DFT results

PBEsol predicts that CrWSi4C6 in P3m1, No. 156 (+2.4% biaxial (0001) strain at constant perpendicular cell length) has a density of states within about 0.4 eV of the Fermi level of 0.253 states/eV per atom, a spin polarisation near the Fermi level of 13.71 %, a largest spin moment on one atom of 1.905 μB and a mean in-plane stress, positive in tension of 12.03 GPa. optB88-vdW predicts that Co_Ni in Ni4TiHf2Si4 in Immm, No. 71 (1-in-12 replacement) has a density of states within about 0.4 eV of the Fermi level of 0.439 states/eV per atom. PBEsol gives a neutral W-on-Zn antisite in W2Ir3Zn in P4/mmm (24-atom cell) a density of states within about 0.4 eV of the Fermi level of 0.425 states/eV per atom.